Within rev-vdW-DF2, alpha-tin(II) oxide (P4/nmm, tetragonal) is found to have a cell volume V (Z = 2) of 71.67 Å³ and a volume per atom of 17.92 Å³. Tl2PdF5 (P4/mmm) was studied in DFT-r2SCAN, where its unit cell volume (Z = 1) equals 152.6 Å³. Within r²SCAN+rVV10, C2H2N2O (Pnma, orthorhombic) is found to have a cell volume (28 atoms) of 298.4 Å³ and a volume per atom of 10.66 Å³. Within DFT-r2SCAN, rocksalt yttrium(III) phosphide (Fm-3m, cubic) is found to have a volume of the unit cell (8 atoms) of 183.5 Å³ and a volume per atom of 22.94 Å³. Within SevenNet-l3i5+D3(BJ) (machine-learned potential), O6Pb2TiZr (P4/mmm, tetragonal) is found to have a unit cell volume of 135.5 Å³, a number of formula units Z of 1 and a volume per atom of 13.55 Å³. CuSbTe2 (copper antimony ditelluride) (Pnma, orthorhombic) was studied in PET-OMAD-S+D3(BJ) (machine-learned potential), where its cell volume V equals 425.0 Å³, its number of formula units Z equals 4 and its volume per atom equals 26.56 Å³. Within DFT-r2SCAN, Pd3Zn (P4/mmm, tetragonal) is found to have a unit-cell volume (Z = 1) of 57.76 Å³. Y2MgRh5Ge2 (P4/mbm) was studied in DFT-r2SCAN, where its unit-cell volume (Z = 2) equals 340.2 Å³ and its volume per atom equals 17.01 Å³. Within PBE+D3, Heusler Ni2VSn (Fm-3m) is found to have a unit cell volume (Z = 4) of 213.1 Å³. Within DFT-r2SCAN, Hf2Sn (I4/mmm, tetragonal) is found to have a cell volume (Z = 2) of 129.5 Å³ and a volume per atom of 21.58 Å³. Within r²SCAN+D3(BJ)-ATM, BaAg2Al3 (P6/mmm) is found to have a volume of the unit cell of 127.1 Å³ and a number of formula units Z of 1. Be3S2Se3TeZn3 (P31m, trigonal) was studied in MACE-MPA-0 (machine-learned potential), where its unit cell volume (12 atoms) equals 244.7 Å³.